{"compound": "Nb6MnSn", "space_group": "Pm-3", "method": "DFT (r2SCAN)", "magnitude of ms(Nb) with SOC [Bohr magnetons]": 0.21, "magnitude of ms(Mn) with SOC [Bohr magnetons]": 3.44, "total spin moment (SOC included) [μB per formula unit]": 1.12}
{"compound": "RbNa2PuF6", "space_group": "R3", "method": "r²SCAN+U", "magnitude of ms(Pu) with SOC [Bohr magnetons]": 4.22, "total spin moment (SOC included) [μB per formula unit]": 4.86}
{"compound": "AmMoO₄Br", "space_group": "P1̄, No. 2", "method": "DFT (r2SCAN)", "magnitude of ms(Am) with SOC [Bohr magnetons]": 5.24}
{"compound": "KHg₂F₈", "space_group": "C2/m, No. 12", "method": "r²SCAN+rVV10", "magnitude of ms(Hg) with SOC [Bohr magnetons]": 0.17}
{"compound": "LiScUSe4", "space_group": "Imma", "method": "r²SCAN+rVV10", "magnitude of ms(U) with SOC [Bohr magnetons]": 1.87}
{"compound": "NbMn₂Pt₉", "space_group": "P4/mmm, No. 123", "method": "DFT (r2SCAN)", "magnitude of ms(Mn) with SOC [Bohr magnetons]": 4.14, "total spin moment (SOC included) [μB per formula unit]": 9.90}
{"compound": "FePt₅", "space_group": "C2/m, No. 12", "method": "DFT (r2SCAN)", "magnitude of ms(Fe) with SOC [Bohr magnetons]": 3.46, "magnitude of ms(Pt) with SOC [Bohr magnetons]": 0.30, "total spin moment (SOC included) [μB per formula unit]": 4.83}
{"compound": "NaBi₂US₆", "space_group": "R3, No. 146", "method": "r²SCAN+rVV10", "magnitude of ms(U) with SOC [Bohr magnetons]": 1.08, "total spin moment (SOC included) [μB per formula unit]": 0.93}
{"compound": "CeAmPo₆", "space_group": "Amm2, No. 38", "method": "r²SCAN+rVV10", "magnitude of ms(Ce) with SOC [Bohr magnetons]": 0.92, "magnitude of ms(Am) with SOC [Bohr magnetons]": 6.26, "total spin moment (SOC included) [μB per formula unit]": 7.09}
{"compound": "V₂PtN", "space_group": "P6₃/mmc, No. 194", "method": "DFT (r2SCAN)", "magnitude of ms(V) with SOC [Bohr magnetons]": 0.35}
{"compound": "CeHf₂MoO₈", "space_group": "Cmmm, No. 65", "method": "r²SCAN+U", "magnitude of ms(Mo) with SOC [Bohr magnetons]": 1.11}
{"compound": "Ba₂IrO₅", "space_group": "Pnma, No. 62", "method": "DFT (r2SCAN)", "magnitude of ms(Ir) with SOC [Bohr magnetons]": 0.96}